First-principles data

C16H30N2NiO10 (space group P-1, triclinic)
functional: r2SCAN+rVV10
mean Bader effective charge QB of N: -1.08 e
mean Bader effective charge QB of H: 0.16 e
mean Bader effective charge QB of Ni: 1.26 e
mean Bader effective charge QB of C: 0.52 e
mean Bader effective charge QB of O: -1.22 e

Mo2Rh6Pt (space group C2/m, monoclinic)
functional: r2SCAN meta-GGA
mean Bader effective charge QB of Mo: 1.05 e
mean Bader effective charge QB of Rh: -0.25 e
mean Bader effective charge QB of Pt: -0.63 e

Rb2Nb(IO3)6 (space group R-3)
functional: r2SCAN meta-GGA
mean Bader effective charge QB of Rb: 0.90 e
mean Bader effective charge QB of Nb: 2.63 e
mean Bader effective charge QB of I: 2.69 e
mean Bader effective charge QB of O: -1.14 e

CaRhZn4 (space group F-43m, cubic)
functional: r2SCAN meta-GGA
mean Bader effective charge QB of Ca: 1.31 e
mean Bader effective charge QB of Rh: -0.83 e
mean Bader effective charge QB of Zn: -0.12 e

Ti4GaC2Se (space group P-6m2)
functional: r2SCAN meta-GGA
mean Bader effective charge QB of Ti: 1.56 e
mean Bader effective charge QB of Ga: -0.95 e
mean Bader effective charge QB of C: -2.07 e
mean Bader effective charge QB of Se: -1.16 e

Sc3Ni2CuZn3 (space group P-62m, hexagonal)
functional: r2SCAN meta-GGA
mean Bader effective charge QB of Sc: 1.54 e
mean Bader effective charge QB of Ni: -1.31 e
mean Bader effective charge QB of Cu: -0.69 e
mean Bader effective charge QB of Zn: -0.43 e

MgGe4V2O12 (space group P1)
functional: r2SCAN+U
mean Bader effective charge QB of Mg: 1.77 e
mean Bader effective charge QB of Ge: 2.50 e
mean Bader effective charge QB of V: 2.00 e
mean Bader effective charge QB of O: -1.31 e

montroydite (mercury monoxide) (space group Pnma, orthorhombic)
functional: r2SCAN+rVV10
mean Bader effective charge QB of Hg: 0.97 e
mean Bader effective charge QB of O: -0.97 e